First-principles data

LiVOsSn (F-43m) was studied in PET-OMAD-S (machine-learned potential) (remark: without LO-TO splitting), where its maximum zone-center phonon frequency (no LO-TO splitting) equals 401 1/cm.
Within DFT-PBEsol, Al<sub>2</sub>AsSb (R3m) (under uniaxial strain of +0.5% in the [11-20] direction) is found to have a volume per atom of 26.1 Å^3/atom.
Within r2SCAN with HSE06 band edges, an indium vacancy in Sr<sub>2</sub>InTaO<sub>6</sub> (I4/m) (in the growth environment that most promotes this defect) (remark: The perfect crystal gains by a distortion that a defect or a carrier set off in another calculation, so it is probably unstable at 0 K, and these numbers are for the undistorted form) is found to have a formation energy with the Fermi level at midgap of 0.26 eV.
Within DFT-HSE06, a neutral aluminum vacancy (site 3 of 4) in InGa<sub>2</sub>Al<sub>5</sub>N<sub>8</sub> (Pmm2) (pure-element reservoirs, 32-atom supercell) (remark: doubtful: it includes the strain energy of another functional's geometry) is found to have an E<sub>form</sub> of 8.31 eV.
The (10-10) facet of CsH (P6<sub>3</sub>/mmc) (slab thickness = 14.9 Å) was studied in DFT (LDA), where its surface energy σ equals 0.25 J m⁻².
CuInCr<sub>4</sub>Te<sub>8</sub> (F-43m) was studied in DFT-r2SCAN, where its shear modulus G equals 26 GPa and its tensile modulus equals 67 GPa.
An isolated sheet of CrS<sub>2</sub> (R3m) (layer number N = 1) was studied in rVV10, where its cleavage energy E<sub>cl</sub> equals 0.45 J m⁻².
Within DFT-r2SCAN, CrThSe<sub>3</sub> (Pnma) is found to have a depth of the other spin channel's band edge below the valence band maximum of 0.81 eV and an energy of the other spin channel's band edge above the conduction band minimum of 0.55 eV.